| formula | space group | functional | remark | total magnetic moment [μB/formula unit] |
|---|---|---|---|---|
| Tl2AuAsSe4 | I-42m | r2SCAN+rVV10 | - | 0.00 |
| BiCoAsO6 | C2 | r²SCAN | - | 0.00 |
| CoMoSi | Pnma, #62 | r²SCAN | - | 0.89 |
| EuF$_{6}$NaY | P3, #143 | r²SCAN | the magnetic order is undecided | 7.00 |
| Br$_{3}$Cl$_{3}$Cs$_{2}$ | Pmc2$_{1}$, #26 | r2SCAN+rVV10 | - | 0.00 |
| RhSn | P2$_{1}$3, #198 | r²SCAN | - | 0.00 |
| MgMnO$_{6}$Ti$_{2}$ | R3, #146 | r2SCAN+U | - | 0.00 |
| Ni12AlAgCu2 | P-1 | PBEsol | another spin order may be lower | 4.79 |